First-principles data

NiAl3 (P-1) by BEEF-vdW -> unit cell volume (Z = 1) 57.01 Å³
AlB3PNAs2 (Cm) by PBEsol -> unit cell volume (16 atoms) 201.5 Å³
BN (P63/mmc) by r2SCAN -> unit cell volume 37.28 Å³, number of atoms in the cell 4
MgSnSeO6 (P312) by LDA -> unit cell volume 96.33 Å³, number of atoms in the cell 9, volume per atom 10.70 Å³
HgZn3Ge4I16 (Pm) by r2SCAN -> unit cell volume 978.0 Å³, number of formula units Z 1, volume per atom 40.75 Å³
fcc La by PBE -> unit cell volume (4 atoms) 149.1 Å³, volume per atom 37.27 Å³
ScMg2Ni (Cmcm) by r2SCAN -> unit cell volume 303.7 Å³, number of formula units Z 4
NpBi2 (Cmmm) by r2SCAN -> unit cell volume 368.2 Å³, number of atoms in the cell 12, volume per atom 30.68 Å³
NiSiTe (Pbca) by r2SCAN -> unit cell volume 426.7 Å³, number of formula units Z 8
Ta3Ru (Fm-3m) by LDA -> unit cell volume (Z = 4) 253.9 Å³
Na2In2GeSe6 (Cc) by BLYP -> unit cell volume (Z = 4) 1440 Å³, volume per atom 32.72 Å³
TiNb2Ga2 (P4/mbm) by MACE-MPA-0 (machine-learned potential) -> unit cell volume 168.3 Å³, number of formula units Z 2
NaCd2InSe3S (Cm) by MACE-MPA-0+D3(BJ) (machine-learned potential) -> unit cell volume (Z = 2) 454.6 Å³
V3Tc2F14 (P-1) by r²SCAN+U -> unit cell volume 250.4 Å³, number of formula units Z 1, volume per atom 13.18 Å³
Pb3GeSn2 (Imm2) by MACE-MPA-0 (machine-learned potential) -> unit cell volume (12 atoms) 439.9 Å³
Pd2NiSn (Fm-3m) by PBEsol -> unit cell volume (Z = 4) 236.6 Å³
Ta2Ti2Cu3 (P3m1) by r2SCAN -> unit cell volume 102.9 Å³, number of formula units Z 1
YSeO (Cmce) by r²SCAN+D3(BJ) -> unit cell volume 426.8 Å³, number of formula units Z 8
MgSnZn2O4 (P-42m) by SevenNet-0 (machine-learned potential) -> unit cell volume (8 atoms) 112.6 Å³
pyrite-type RuS2 (Pa-3) by r2SCAN -> unit cell volume 178.5 Å³, number of formula units Z 4, volume per atom 14.87 Å³
chalcopyrite ZnGeSb2 by HSE06 -> unit cell volume 458.0 Å³, number of formula units Z 4
K2PtP2 (Cmcm) by r2SCAN -> unit cell volume 518.4 Å³, number of formula units Z 4, volume per atom 25.92 Å³
Pb4Se3S (Pm-3m) by PBEsol -> unit cell volume (8 atoms) 222.6 Å³
Cd4S3Te (Pmm2) by r2SCAN -> unit cell volume (8 atoms) 221.0 Å³, volume per atom 27.63 Å³
Sn3SbTe2 (Immm) by r²SCAN+rVV10 -> unit cell volume (12 atoms) 363.2 Å³, volume per atom 30.27 Å³
C14 TiCr2 (P6_3/mmc) by PET-MAD-S 1.6 (machine-learned potential) -> unit cell volume (Z = 4) 160.1 Å³, volume per atom 13.34 Å³
Rb2WOCl5 (I4mm) by MACE-MPA-0 (machine-learned potential) -> unit cell volume 540.8 Å³, number of atoms in the cell 18
NaInS2 (Pna21) by SevenNet-l3i5 (machine-learned potential) -> unit cell volume 443.4 Å³, number of atoms in the cell 16, volume per atom 27.71 Å³
MgFe4Sn6 (I-42m) by r2SCAN -> unit cell volume 436.3 Å³, number of formula units Z 2
NaO (P-62m) by PBE -> unit cell volume (12 atoms) 153.8 Å³
MnFeSn (Pnma) by SevenNet-l3i5 (machine-learned potential) -> unit cell volume 183.6 Å³, number of atoms in the cell 12
K2NaCdF6 (I4/m) by PET-MAD-S 1.6 (machine-learned potential) -> unit cell volume (Z = 2) 309.7 Å³